Computed values

Calculations on LaRh₂P₂ (space group P4/nmm) with r2SCAN, with faces that PET-OMat relaxed and DFT didn't yield a formation energy of a 5 nm particle, from slabs that a learned potential alone relaxed of -1.111 eV per atom.